formula, symmetry, method, overall share of the conduction edge's spins on one axis in HSE06 [%], valley splitting of the valence edge in HSE06 [meV], excess of the least direct gap over the band gap with spin-orbit coupling in HSE06 [eV]
Bi2(CO3)F4, "Ama2, #40", HSE06 with spin-orbit coupling, 58, 14, 0.04